r2SCAN meta-GGA predicts that Rh4Ce3Si4 [Immm] has an E above hull of 3 meV/atom, a cohesive energy of 5.83 eV per atom, a density of states at the Fermi level of 1.02 per eV per atom, a bare Sommerfeld coefficient of 26.5 mJ/(mol K²) and a ρ of 7.61 g/cm3.
a learned potential, harmonic, at constant volume, without any electrons' part, on a structure that the potential relaxed and DFT didn't predicts that BiLuO3 [R3c] has a harmonic vibrational heat capacity at T = 298 K using a machine-learning force field (MLFF) of 103.5 J/(mol K).
r2SCAN, quasi-harmonic to first order, at constant pressure, with the electrons' part, if any predicts that spinel Al2CdS4 has a constant-pressure heat capacity C_p at 300 K computed with the r2SCAN functional of 154.7 J/(mol K).
r2SCAN, harmonic, at constant volume predicts that AlLiO2 [P-4m2] (element: Li) has a r²SCAN-calculated harmonic lattice heat capacity C_v at 298 K of 64.4 J/(mol K). Experiment gives AlLiO2 (phase not stated) a heat capacity of 16.21 cal/(mol K) (298 K).
r2SCAN meta-GGA predicts that Zn2NiLa5 [Pbam] has an E above hull of 30 meV/atom, a cohesive energy of 3.63 eV per atom, a density of states at the Fermi level of 0.78 per eV per atom, a bare Sommerfeld coefficient of 14.72 mJ/(mol K²) and a ρ of 6.34 g/cm3.
r2SCAN meta-GGA predicts that Al16Pt7Ti6 [Fm-3m] has an E above hull of 0.0 meV/atom, a cohesive energy of 5.20 eV per atom, a density of states at the Fermi level of 0.32 per eV per atom, a bare Sommerfeld coefficient of 22.0 mJ/(mol K²), a ρ of 7.70 g/cm3 and a formation energy with SOC of -0.877 eV per atom.
r2SCAN meta-GGA gives Zr2Ta4C3As3 [C2/c] an E above hull of 38 meV/atom, a cohesive energy of 7.08 eV per atom, a density of states at the Fermi level of 0.22 per eV per atom, a bare Sommerfeld coefficient of 6.4 mJ/(mol K²), a ρ of 10.89 g/cm3 and a formation energy with SOC of -0.857 eV per atom.
PBEsol+DMFT predicts that Al3NiAg2Mo2 [P4mm] has a Sommerfeld coefficient γ of 31.416 mJ/(mol K²).
r2SCAN meta-GGA predicts that Cr5V3 [P4/mmm] has an E above hull of 28 meV/atom, a cohesive energy of 3.90 eV per atom, a density of states at the Fermi level of 0.72 per eV per atom, a bare Sommerfeld coefficient of 13.60 mJ/(mol K²) and a ρ of 6.72 g/cm3.
PET-OMAD-S (machine-learned potential) gives ordered MgS0.8Se0.2 [I4/mmm] a lowest zone-center optical phonon frequency (negative if imaginary) of 74.72 cm⁻¹, an average linear CTE at 300 K of 15.26 ×10⁻⁶ K⁻¹, a mode-averaged Grüneisen parameter at T = 300 K of 1.537, a Cp (300 K) of 46.70 J/(mol K) and an absolute entropy at 298.15 K of 56.86 J/(mol K).
r2SCAN meta-GGA gives CuZr2La [P4mm] an E above hull of 80 meV/atom, a cohesive energy of 4.82 eV per atom, a density of states at the Fermi level of 0.70 per eV per atom, a bare Sommerfeld coefficient of 6.60 mJ/(mol K²) and a ρ of 6.78 g/cm3.
r2SCAN meta-GGA gives CsReF8 [P4/nmm] a vibrational entropy at 50 K of 76 J/(mol K), a vibrational entropy at 100 K of 136 J/(mol K), a vibrational entropy at 200 K of 226 J/(mol K), a vibrational entropy at 298 K of 298 J/(mol K), a vibrational entropy at 600 K of 450 J/(mol K) and a vibrational entropy at 1000 K of 573 J/(mol K).
r2SCAN meta-GGA predicts that Pd6Ca2As3 [P-62m] has an E above hull of 0.0 meV/atom, a cohesive energy of 4.16 eV per atom, a density of states at the Fermi level of 0.24 per eV per atom, a bare Sommerfeld coefficient of 6.2 mJ/(mol K²) and a ρ of 7.70 g/cm3.
r2SCAN meta-GGA gives Sc2RhGa2 [C2/m] an E above hull of 63 meV/atom, a cohesive energy of 4.64 eV per atom, a density of states at the Fermi level of 0.55 per eV per atom, a bare Sommerfeld coefficient of 6.45 mJ/(mol K²) and a ρ of 6.03 g/cm3.
r2SCAN+rVV10 gives Zn3Te2Se [Cc] a vibrational entropy at 50 K of 35.4 J/(mol K), a vibrational entropy at 100 K of 92.4 J/(mol K), a vibrational entropy at 200 K of 178.2 J/(mol K), a vibrational entropy at 298 K of 234.6 J/(mol K), a vibrational entropy at 600 K of 336.6 J/(mol K) and a vibrational entropy at 1000 K of 412.8 J/(mol K).
r2SCAN, harmonic, at constant volume gives Ni4SiB [Pnma] a r²SCAN-calculated harmonic lattice heat capacity C_v at 298 K of 127.8 J/(mol K).